r²SCAN+rVV10 with HSE06 band edges gives V on W's site in W2SeS3 in Pm (site 1b at 0.49 0.5 1.0, in the growth that favours it most) a formation energy with Fermi level at valence band top (charge 0) of 0.44 eV and a formation energy with Fermi level at valence band top (charge -1) of 0.53 eV. r²SCAN with HSE06 band edges gives the Al_Zr defect in Cu1 Na1 S3 Zr1 in Cmcm, #63 (under the most favorable growth conditions for the defect) a formation energy with Fermi level at valence band top (charge +1) of 1.89 eV, a formation energy with Fermi level at valence band top (charge 0) of 1.69 eV and a formation energy with Fermi level at valence band top (charge -1) of 1.70 eV. r²SCAN with HSE06 band edges predicts that the Ge_i defect in Ge3 Mg2 O8 in C2/m, #12 (under the most favorable growth conditions for the defect) has a formation energy with Fermi level at valence band top (charge +4) of -7.37 eV, a formation energy with Fermi level at valence band top (charge +2) of -1.70 eV, a formation energy with Fermi level at valence band top (charge +1) of 2.64 eV, a formation energy with Fermi level at valence band top (charge -1) of 11.36 eV and a formation energy with Fermi level at valence band top (charge -2) of 15.93 eV. r²SCAN with HSE06 band edges predicts that the V_Zn defect in Ag1 Ga1 S3 Zn1 in Cm, #8 (under the most favorable growth conditions for the defect) (remark: further charges may be stable) has a formation energy with Fermi level at valence band top (charge -1) of 1.77 eV and a formation energy with Fermi level at valence band top (charge -2) of 2.64 eV. r²SCAN with HSE06 band edges gives the V_Si defect in Cu2 S2 Se2 Si1 Zn1 in C2, #5 (under the most favorable growth conditions for the defect) a formation energy with Fermi level at valence band top (charge +1) of 3.51 eV and a formation energy with Fermi level at valence band top (charge -4) of 9.08 eV. r²SCAN with HSE06 band edges gives the Br_S defect in strontium disulfide in I4/mcm, #140 (under the most favorable growth conditions for the defect) a formation energy with Fermi level at valence band top (charge +1) of 1.00 eV, a formation energy with Fermi level at valence band top (charge 0) of 1.64 eV and a formation energy with Fermi level at valence band top (charge -1) of 2.64 eV. r²SCAN with HSE06 band edges gives the K_Ba defect in Ba2 O6 Sr1 W1 in R-3, #148 (under the most favorable growth conditions for the defect) a formation energy with Fermi level at valence band top (charge +1) of 0.15 eV, a formation energy with Fermi level at valence band top (charge 0) of 0.99 eV and a formation energy with Fermi level at valence band top (charge -1) of 2.15 eV. r²SCAN with HSE06 band edges gives the Ba_Sr defect in ordered Ba0.5Sr0.5CuSeF in P4mm, #99 (under the most favorable growth conditions for the defect) a formation energy with Fermi level at valence band top (charge 0) of 0.19 eV. r²SCAN with HSE06 band edges predicts that the Cl_O defect in O5 Ta1 V1 in P21/c, #14 (4e (0.42, 0.24, 0.55), under optimal growth conditions for forming this defect) (remark: further charges may be stable) has a formation energy with Fermi level at valence band top (charge +1) of -1.76 eV and a formation energy with Fermi level at valence band top (charge 0) of 1.09 eV. r²SCAN with HSE06 band edges predicts that O vacancy in YScO3 in Pnma (site 8d at 0.19 0.57 0.69, in the growth that favours it most) (remark: further charges may be stable) has a formation energy with Fermi level at valence band top (charge +2) of -6.74 eV, a formation energy with Fermi level at valence band top (charge +1) of -3.49 eV, a formation energy with Fermi level at valence band top (charge 0) of 0.55 eV, a formation energy with Fermi level at valence band top (charge -1) of 5.86 eV and a formation energy with Fermi level at valence band top (charge -2) of 11.48 eV. r²SCAN+rVV10 with HSE06 band edges predicts that the V_Ag defect in Ag1 In1 Mg2 Te4 in I-42m, #121 (under the most favorable growth conditions for the defect) (remark: further charges may be stable) has a formation energy with Fermi level at valence band top (charge 0) of 1.14 eV and a formation energy with Fermi level at valence band top (charge -1) of 1.37 eV. r²SCAN with HSE06 band edges gives the I_Se defect in Os1 Sb1 Se1 in P21/c, #14 (under the most favorable growth conditions for the defect) a formation energy with Fermi level at valence band top (charge +1) of 1.59 eV, a formation energy with Fermi level at valence band top (charge 0) of 2.84 eV and a formation energy with Fermi level at valence band top (charge -1) of 4.15 eV.